First-principles data

Task: estimate the fully quasi-harmonic phonons in HSE06 (with r2SCAN's k-mesh correction) result for LiAlTe2 [I-42d].
Answer: directionally averaged coefficient of linear thermal expansion at 300 K from HSE06 within the full quasiharmonic approximation 12.0 ppm/°C